{"compound": "monoclinic Mo3W", "space_group": "No. 10", "method": "r²SCAN", "S_vib(50 K) [J/(mol K)]": 5.6, "S_vib(100 K) [J/(mol K)]": 30.4, "S_vib(200 K) [J/(mol K)]": 80.8, "S_vib(298 K) [J/(mol K)]": 116.8, "S_vib(600 K) [J/(mol K)]": 183.6, "S_vib(1000 K) [J/(mol K)]": 234.0}
{"compound": "TlNbO4", "space_group": "P2/c", "method": "r²SCAN, harmonic", "ω_upper/ω_lower of the lowest phonon gap (r2SCAN, 1 if none)": 1, "zero-point energy (r2SCAN) [meV per atom]": 62.0, "DFT (r2SCAN) vibrational entropy at T = 298 K [J/(mol K)]": 131.4}